Computed values

## ScAlO3 perovskite
r2SCAN results
quadrupole coupling size (Al): 2.21 MHz
highest NQR line (Al): 0.639 MHz

## tetragonal intermetallic Ba2Au3InBi4 in P-4m2
r²SCAN+rVV10 results
quadrupole coupling size (In): 197 MHz
highest NQR line (In): 32.8 MHz

## tetragonal holmium chromium oxide HoCrO4 in I4_122
r²SCAN+U results
quadrupole coupling size (O): 2.62 MHz
highest NQR line (O): 0.695 MHz

## tetragonal intermetallic ScMg2Ru in P4mm
r2SCAN results
quadrupole coupling size (Ru): 88.6 MHz
highest NQR line (Ru): 26.6 MHz

## orthorhombic C5H2BrI2N in Pnma
r²SCAN+rVV10 results
quadrupole coupling size (Br): 587 MHz
highest NQR line (Br): 294 MHz

## monoclinic BAsO3 in P2_1/c
r²SCAN+rVV10 results
quadrupole coupling size (As): 211 MHz
highest NQR line (As): 106 MHz

## orthorhombic Cs2MgSiS4 in Fddd
r²SCAN+rVV10 results
quadrupole coupling size (Mg): 4.94 MHz
highest NQR line (Mg): 1.47 MHz
field gradient Vzz (Si): -0.21 ×10²¹ V/m²
field gradient's asymmetry (Si): 0.48
field gradient Vzz (S): 10.5 ×10²¹ V/m²
field gradient's asymmetry (S): 0.20

## hexagonal titanium chromium boride Ti2CrB6 in P6/mmm
r2SCAN results
quadrupole coupling size (Cr): 4.41 MHz
highest NQR line (Cr): 2.21 MHz
field gradient Vzz (B): -0.42 ×10²¹ V/m²
field gradient's asymmetry (B): 0.92
quadrupole coupling size (B): 0.409 MHz
highest NQR line (B): 0.231 MHz

## tetragonal cesium rubidium chromium oxide CsRb2CrO4 in I-42m
r²SCAN+U results
quadrupole coupling size (Rb): 32.7 MHz
highest NQR line (Rb): 16.4 MHz
field gradient Vzz (Cr): -7.95 ×10²¹ V/m²
field gradient's asymmetry (Cr): 0.00
quadrupole coupling size (Cr): 28.8 MHz
highest NQR line (Cr): 14.4 MHz

## orthorhombic intermetallic Mg3Zn2Ga2 in Immm
r2SCAN results
quadrupole coupling size (Ga): 36.8 MHz
highest NQR line (Ga): 18.6 MHz

## Sr2CuTe2F2 in P-4m2
r2SCAN results
quadrupole coupling size (Cu): 13.3 MHz
highest NQR line (Cu): 6.64 MHz
field gradient Vzz (Te): -18.3 ×10²¹ V/m²
field gradient's asymmetry (Te): 0.63

## monoclinic lithium strontium manganese chloride LiSrMnCl6 in C2
r²SCAN+U+rVV10 results
quadrupole coupling size (Sr): 19.2 MHz
highest NQR line (Sr): 3.12 MHz
field gradient Vzz (Mn): -4.25 ×10²¹ V/m²
field gradient's asymmetry (Mn): 0.04
quadrupole coupling size (Mn): 33.9 MHz
highest NQR line (Mn): 10.2 MHz

## tetragonal strontium ruthenium palladium germanide SrRuPdGe2 in I-4m2
r2SCAN results
quadrupole coupling size (Ru): 34.7 MHz
highest NQR line (Ru): 10.4 MHz
field gradient Vzz (Pd): 2.96 ×10²¹ V/m²
field gradient's asymmetry (Pd): 0.00
quadrupole coupling size (Pd): 47.2 MHz
highest NQR line (Pd): 14.2 MHz

## tetragonal intermetallic LaCoRuGa2 in I-4m2
r2SCAN results
quadrupole coupling size (Co): 16.5 MHz
highest NQR line (Co): 3.53 MHz
field gradient Vzz (Ru): 7.74 ×10²¹ V/m²
field gradient's asymmetry (Ru): 0.00
quadrupole coupling size (Ru): 86.1 MHz
highest NQR line (Ru): 25.8 MHz

## Y5Sc4Pd4 in I4/m
r2SCAN results
quadrupole coupling size (Pd): 157 MHz
highest NQR line (Pd): 42.0 MHz

## Mg3Ni2Ir3B in P-62m
r2SCAN results
quadrupole coupling size (Ni): 6.59 MHz
highest NQR line (Ni): 3.29 MHz
field gradient Vzz (B): -0.22 ×10²¹ V/m²
field gradient's asymmetry (B): 0.00
quadrupole coupling size (B): 0.217 MHz

## rhombohedral manganese indium gallium sulfide MnInGaS4 in R3m
r²SCAN+rVV10 results
quadrupole coupling size (In): 58.1 MHz
highest NQR line (In): 9.66 MHz
field gradient Vzz (Ga): -1.69 ×10²¹ V/m²
field gradient's asymmetry (Ga): 0.04
quadrupole coupling size (Ga): 6.97 MHz
highest NQR line (Ga): 3.49 MHz

## tetragonal Zr2IrPdCu2Al2 in P-4m2
r2SCAN results
quadrupole coupling size (Pd): 18.9 MHz
highest NQR line (Pd): 5.66 MHz
field gradient Vzz (Al): 0.27 ×10²¹ V/m²
field gradient's asymmetry (Al): 0.68
quadrupole coupling size (Al): 0.956 MHz
highest NQR line (Al): 0.267 MHz

## tetragonal barium nickel indium phosphide BaNi5InP2 in P4/mmm
r2SCAN results
quadrupole coupling size (In): 4.36 MHz
highest NQR line (In): 0.727 MHz
field gradient Vzz (P): 2.42 ×10²¹ V/m²
field gradient's asymmetry (P): 0.00

## ZrCuAu in P-6m2
r2SCAN results
quadrupole coupling size (Cu): 34.8 MHz
highest NQR line (Cu): 17.4 MHz

## tetragonal intermetallic BaZn2GaSn in I4mm
r2SCAN results
quadrupole coupling size (Zn): 8.39 MHz
highest NQR line (Zn): 2.48 MHz
field gradient Vzz (Ga): 3.64 ×10²¹ V/m²
field gradient's asymmetry (Ga): 0.00
quadrupole coupling size (Ga): 15.1 MHz
highest NQR line (Ga): 7.53 MHz

## tetragonal NaBiWMoO8 in I-4
r2SCAN results
quadrupole coupling size (Bi): 23.4 MHz
highest NQR line (Bi): 3.89 MHz
field gradient Vzz (W): 5.81 ×10²¹ V/m²
field gradient's asymmetry (W): 0.00
field gradient Vzz (Mo): 9.78 ×10²¹ V/m²
field gradient's asymmetry (Mo): 0.00

## monoclinic potassium thorium rhenium nitride K2ThRe2N6 in C2/m
r2SCAN results
quadrupole coupling size (Th): 1648 MHz
highest NQR line (Th): 454 MHz
field gradient Vzz (Re): 38.3 ×10²¹ V/m²
field gradient's asymmetry (Re): 0.09
quadrupole coupling size (Re): 1796 MHz
highest NQR line (Re): 538 MHz

## tetragonal intermetallic Ti2ZnIn in I4/mmm
r2SCAN results
quadrupole coupling size (Zn): 17.4 MHz
highest NQR line (Zn): 5.22 MHz
field gradient Vzz (In): -14.3 ×10²¹ V/m²
field gradient's asymmetry (In): 0.00
quadrupole coupling size (In): 268 MHz
highest NQR line (In): 44.6 MHz